Computed values

According to r2SCAN, orthorhombic TiTh<sub>2</sub>N<sub>4</sub> [Cmce] has a minimum Ti–N interatomic distance of 1.99 Å and a minimum Th–N interatomic distance of 2.33 Å. At the r2SCAN+rVV10 level, monoclinic AcInRb<sub>2</sub>Cl<sub>6</sub> [P2<sub>1</sub>/c] shows a 4p orbital population per Rb atom (occupied states) of 6.0, a mean energy of the filled rubidium 4p states measured from the valence band edge of -9.88 eV, a 5s orbital population per In atom (occupied states) of 1.9, a mean energy of the filled indium 5s states measured from the valence band edge of -1.85 eV, a 5p orbital population per In atom (occupied states) of 0.8 and a 6d orbital population per Ac atom (occupied states) of 1.6. At the PBEsol level, MnP-type IrSi [Pnma] shows an incompressibility of 233 GPa. At the r2SCAN level, orthorhombic Hf<sub>4</sub>N [Cmce] (at 5 GPa) shows a d<sub>max</sub> from N to its first coordination shell of 2.212 Å and a relative change in volume ΔV/V<sub>0</sub> of -3.234 %.